At the r²SCAN level, CaLaO2(O2) (Cm) shows a stiffness coefficient c46 of 1.2 GPa. According to r²SCAN, Na2MgSn (P6_3/mmc) has a vib. free energy (50 K) of 25 meV per atom, a vib. free energy (100 K) of 20 meV per atom, a vib. free energy (200 K) of -3 meV per atom, a vib. free energy (298 K) of -37 meV per atom, a vib. free energy (600 K) of -185 meV per atom and a vib. free energy (1000 K) of -442 meV per atom. According to PET-MAD-S 1.6 (machine-learned potential), hR24-WB3 (R-3m) has a shear modulus (VRH average) of 236.1 GPa, a VRH Young's modulus of 560.1 GPa, an elastic tensor component C11 of 653.1 GPa, an elastic tensor component C12 of 151.6 GPa, an elastic tensor component C13 of 149.5 GPa and an elastic tensor component C33 of 491.8 GPa. At the r²SCAN+rVV10 level, a (0001)-oriented ScPt2In2 surface (P-3m1) shows a workfunction of 4.2 eV. According to r²SCAN, SrAg5 (P6/mmm) (+3% (11-20) biaxial strain) has a wavenumber of the lowest-lying optical phonon at the Brillouin zone centre (negative if imaginary) of 41.76 cm-1. According to r²SCAN, LaZnSbO (P4/nmm) has an E(VB) − E(VB−1) of 0.00 eV. At the r²SCAN+D3(BJ) level, C2N4O4Se3 (C2/c) shows a crystal density of 3.049 g/cm³, an average nearest-neighbor distance of 1.442 angstrom, a unit-cell edge length a of 13.99 angstrom, a cell parameter along the b axis of 8.680 angstrom, a unit-cell parameter c of 8.629 angstrom and an interaxial angle β in the conventional cell of 127.6 deg. At the SCAN level, L12 Pt3Ag (Pm-3m) (-1% uniaxial strain along [110]) shows a calculated Eg of 0.0 eV.